When SnGa6ZnCu16B8S32 [P-4, tetragonal] is calculated with r2SCANh, the total magnetic moment is 0.00 μB per formula unit.
When Fe3Mn5Li4O16 [Cm, monoclinic] is calculated with r²SCAN (remark: another spin order may be lower), the total magnetic moment is 31.00 μB per formula unit.
When TaTiH [P2, monoclinic] is calculated with r²SCAN, the total magnetic moment is 0.42 μB per formula unit.
We ran r²SCAN on W2B [I4/mcm, tetragonal] and found that its total magnetic moment is 0.00 μB per formula unit.
When Ba2CuAlS4 [Fddd] is calculated with GGA-PBE, the total magnetic moment is 0.00 μB per formula unit.
When cubic double perovskite RuCrSr2O6 is calculated with r2SCAN+U, the total magnetic moment is 0.00 μB per formula unit.
When Fe7Nb2Hf4 [R-3m, rhombohedral] is calculated with r²SCAN, the total magnetic moment is 12.28 μB per formula unit.
When VRb2Cl3F [Immm, orthorhombic] is calculated with HISS (remark: not the ground state), the total magnetic moment is 3.00 μB per formula unit.
We ran r²SCAN on Cd2TeSe [I-42d, tetragonal] and found that its total magnetic moment is 0.00 μB per formula unit.
We ran B3LYP on Mn3B4 [Immm, orthorhombic] and found that its total magnetic moment is 7.94 μB per formula unit.
We ran r²SCAN on Zn2Au6Pd [P4_2/mnm, tetragonal] and found that its total magnetic moment is 0.00 μB per formula unit.
When Al2Fe3Ge3 [P-1, triclinic] is calculated with r²SCAN, the total magnetic moment is 0.00 μB per formula unit.